With r2SCAN + spin-orbit coupling, we obtain for valence-band holes in ScNiP (space group Pnma) (remark: The undoped crystal's own electrons and holes change the coefficient by 10 μV/K or more up to 10²⁰ per cm³ at 300 K, up to 10²⁰ at 600 K and up to 10²¹ at 900 K, and the second set's often at heavier doping and lower temperature too. Those values, of which some even have their sign reversed, hang on the overlap, and on giving electrons and holes the same relaxation time. r2SCAN can close a real gap. HSE06 gives these bands no gap) a Seebeck coefficient at 600 K (doping 1e+18 per cm³) of -34 μV/K, a Seebeck coefficient at 600 K (doping 1e+19 per cm³) of -31 μV/K, a Seebeck coefficient at 600 K (doping 1e+20 per cm³) of -3 μV/K and a Seebeck coefficient at 600 K (doping 1e+21 per cm³) of 54 μV/K.
With DFT (r2SCAN), we obtain for Rb2CrO4 (rubidium chromate) (space group Pnma) a mean electron mass of 9.70 m_e.
With DFT (r2SCAN), we obtain for Na2SnGeI6 (space group R3) (remark: doubtful: this method may have relaxed the cell to another structure than the given one) a volume of 40.7 Å³/atom.
Calculations on Be2Sn2P3Bi (space group C2) with DFT (PBEsol) yield a density of states within about 0.2 eV of the Fermi level of 0.018 states/eV per atom, a shear modulus (Hill average) of 41.64 GPa, a Young's modulus (Hill average) of 103.7 GPa, a Poisson's ratio (Hill average) of 0.245, a longitudinal speed of sound in a polycrystal of 4.814 km/s and a transverse speed of sound in a polycrystal of 2.798 km/s.